{"compound": "Mg5SeS4", "space_group": "I4/mmm", "system": "Fe on Mg's site, site 2a at 0 0 0, in the growth that favours it most", "method": "r2SCAN with HSE06 band edges", "defect formation energy with EF halfway between the VBM and CBM [eV]": 0.54}
{"compound": "beta-sodium gallate", "system": "Mg_{Na}, growth conditions most conducive to defect formation", "method": "r2SCAN with HSE06 band edges", "remark": "further charges may be stable", "defect formation energy with EF halfway between the VBM and CBM [eV]": -0.74}
{"compound": "Hg2P2Se6", "space_group": "C2/c", "system": "N on Se's site, site 8f at 0.13 0.2 0.61, in the growth that favours it most", "method": "r2SCAN+rVV10 with HSE06 band edges", "remark": "further charges may be stable", "defect formation energy with EF halfway between the VBM and CBM [eV]": 2.30}
{"compound": "rhombohedral YOF", "space_group": "R-3m", "system": "interstitial Ta, in the growth that favours it most", "method": "r2SCAN with HSE06 band edges", "remark": "further charges may be stable", "defect formation energy with EF halfway between the VBM and CBM [eV]": 4.31}
{"compound": "W₇MoSe₁₆", "space_group": "P6̄m2", "system": "V_{W}, 1a site at x = 0, y = 0, z = 0, growth conditions giving the lowest defect formation energy", "method": "r2SCAN+rVV10 with HSE06 band edges", "defect formation energy with EF halfway between the VBM and CBM [eV]": 3.23}
{"compound": "GaAl₇N₈", "space_group": "Cm", "system": "N_{Al}, Wyckoff position 4b at (0.25, 0.25, 0.5), most favourable chemical potential limit for the defect", "method": "r2SCAN with HSE06 band edges", "remark": "further charges may be stable", "defect formation energy with EF halfway between the VBM and CBM [eV]": 9.22}
{"compound": "Al₂SbAs", "space_group": "I4̄2d", "system": "Sb_{Al}, growth conditions most conducive to defect formation", "method": "r2SCAN+rVV10 with HSE06 band edges", "defect formation energy with EF halfway between the VBM and CBM [eV]": 1.82}
{"compound": "Rb₂YScTe₄", "space_group": "P2/m", "system": "V_{Sc}, growth conditions most conducive to defect formation", "method": "r2SCAN+rVV10 with HSE06 band edges", "remark": "further charges may be stable", "defect formation energy with EF halfway between the VBM and CBM [eV]": 1.83}
{"compound": "strontium lanthanum gallate", "space_group": "I4mm", "system": "V_{Sr}, growth conditions most conducive to defect formation", "method": "r2SCAN with HSE06 band edges", "remark": "further charges may be stable", "defect formation energy with EF halfway between the VBM and CBM [eV]": 1.42}
{"compound": "CuNb13O33", "space_group": "C2/m, No. 12", "system": "Dy replacing Cu, at the allowed chemical potentials that minimize its formation energy", "method": "r2SCAN with HSE06 band edges", "remark": "further charges may be stable; By its imaginary polar vibration the perfect crystal would distort at 0 K, and these numbers are for the undistorted form", "defect formation energy with EF halfway between the VBM and CBM [eV]": 1.44}
{"compound": "YInF₆", "space_group": "Fm3̄m", "system": "Mg_{Y}, growth conditions most conducive to defect formation", "method": "r2SCAN with HSE06 band edges", "remark": "further charges may be stable", "defect formation energy with EF halfway between the VBM and CBM [eV]": 0.07}
{"compound": "stannite Ag₂CdGeSe₄", "system": "Cd_{Ag}, growth conditions most conducive to defect formation", "method": "r2SCAN+rVV10 with HSE06 band edges", "remark": "further charges may be stable", "defect formation energy with EF halfway between the VBM and CBM [eV]": 0.04}
{"compound": "SrZr(PO₄)₂", "space_group": "P1̄", "system": "Oᵢ, growth conditions most conducive to defect formation", "method": "r2SCAN with HSE06 band edges", "defect formation energy with EF halfway between the VBM and CBM [eV]": 3.07}
{"compound": "Mg₆SeS₅", "space_group": "C2/m", "system": "N_{Se}, growth conditions most conducive to defect formation", "method": "r2SCAN with HSE06 band edges", "remark": "further charges may be stable", "defect formation energy with EF halfway between the VBM and CBM [eV]": 1.09}
{"compound": "magnesium boron nitride", "space_group": "P4/mmm", "system": "V_{N}, Wyckoff 1c, x = 0.5, y = 0.5, z = 0, in the chemical potential limit that most favors the defect", "method": "r2SCAN with HSE06 band edges", "remark": "further charges may be stable", "defect formation energy with EF halfway between the VBM and CBM [eV]": -0.15}
{"compound": "Cs₃LiTi₇O₁₆", "space_group": "P1", "system": "N_{O}, 1a site at x = 0.45, y = 0.33, z = 0.58, growth conditions giving the lowest defect formation energy", "method": "r2SCAN with HSE06 band edges", "remark": "further charges may be stable", "defect formation energy with EF halfway between the VBM and CBM [eV]": 1.78}
{"compound": "La₂ZnPdO₆", "space_group": "P2₁/c", "system": "Pm_{La}, host decomposition products as atomic reservoirs", "method": "r2SCAN with HSE06 band edges", "defect formation energy with EF halfway between the VBM and CBM [eV]": 0.12}
{"compound": "Ag₂MgSnS₄", "space_group": "P4̄2m", "system": "Sr_{Ag}, growth conditions most conducive to defect formation", "method": "r2SCAN with HSE06 band edges", "remark": "further charges may be stable", "defect formation energy with EF halfway between the VBM and CBM [eV]": 1.04}
{"compound": "SrSc₂F₈", "space_group": "C2/m", "system": "Zr_{Sc}, growth conditions most conducive to defect formation", "method": "r2SCAN with HSE06 band edges", "remark": "further charges may be stable", "defect formation energy with EF halfway between the VBM and CBM [eV]": -2.36}
{"compound": "WMoSe₂S₂", "space_group": "P6̄m2", "system": "Se_{S}, growth conditions most conducive to defect formation", "method": "r2SCAN+rVV10 with HSE06 band edges", "defect formation energy with EF halfway between the VBM and CBM [eV]": -0.06}
{"compound": "Cu₂In₂Te₃S", "space_group": "C2", "system": "Cr_{Cu}, growth conditions most conducive to defect formation", "method": "r2SCAN+rVV10 with HSE06 band edges", "defect formation energy with EF halfway between the VBM and CBM [eV]": 1.59}
{"compound": "BiInTeS₂", "space_group": "P2₁/m", "system": "V_{In}, growth conditions most conducive to defect formation", "method": "r2SCAN+rVV10 with HSE06 band edges", "remark": "further charges may be stable", "defect formation energy with EF halfway between the VBM and CBM [eV]": 0.67}
{"compound": "Cu₂HgSiSe₂S₂", "space_group": "Fmm2", "system": "V_{Cu}, growth conditions most conducive to defect formation", "method": "r2SCAN with HSE06 band edges", "defect formation energy with EF halfway between the VBM and CBM [eV]": 0.36}
{"compound": "ZnIn2Te3Se", "space_group": "P1, No. 1", "system": "Tb replacing In, Wyckoff 1a (0.48, 0.52, 1.0), at the chemical potential limit that most favors the defect", "method": "r2SCAN+rVV10 with HSE06 band edges", "defect formation energy with EF halfway between the VBM and CBM [eV]": 1.86}
{"compound": "Bi2O2Se", "space_group": "C2/c", "system": "Sn on Bi's site, in the growth that favours it most", "method": "r2SCAN+rVV10 with HSE06 band edges", "defect formation energy with EF halfway between the VBM and CBM [eV]": 1.45}
{"compound": "AgCd2GaSe4", "space_group": "I-42m", "system": "Ga vacancy, in the growth that favours it most", "method": "r2SCAN+rVV10 with HSE06 band edges", "remark": "further charges may be stable", "defect formation energy with EF halfway between the VBM and CBM [eV]": 2.23}
{"compound": "BaSr2O3", "space_group": "Immm", "system": "Ba on Sr's site, in the growth that favours it most", "method": "r2SCAN with HSE06 band edges", "defect formation energy with EF halfway between the VBM and CBM [eV]": 0.28}
{"compound": "CuGaTeSe", "space_group": "Cc", "system": "Mg_{Ga}, growth conditions most conducive to defect formation", "method": "r2SCAN+rVV10 with HSE06 band edges", "defect formation energy with EF halfway between the VBM and CBM [eV]": 0.31}
{"compound": "WMoSe4", "space_group": "P-6m2", "system": "Re on Mo's site, in the growth that favours it most", "method": "r2SCAN+rVV10 with HSE06 band edges", "defect formation energy with EF halfway between the VBM and CBM [eV]": 0.78}
{"compound": "GeSi₇", "space_group": "P4̄3m", "system": "Sb_{Ge}, growth conditions most conducive to defect formation", "method": "r2SCAN with HSE06 band edges", "defect formation energy with EF halfway between the VBM and CBM [eV]": 0.65}
{"compound": "Bi2TeO6", "space_group": "P21/c", "system": "F on O's site, site 4e at 0.26 0.78 0.1, in equilibrium with the phases into which the crystal would decompose", "method": "r2SCAN with HSE06 band edges", "defect formation energy with EF halfway between the VBM and CBM [eV]": 0.88}
{"compound": "Bi4V2O11", "space_group": "Cm, No. 8", "system": "Ce replacing Bi, Wyckoff position 4b at (0, 0.16, 0), most favourable chemical potential limit for the defect", "method": "r2SCAN with HSE06 band edges", "remark": "The perfect crystal gains by a distortion that a defect or a carrier set off in another calculation, so it is probably unstable at 0 K, and these numbers are for the undistorted form", "defect formation energy with EF halfway between the VBM and CBM [eV]": 0.53}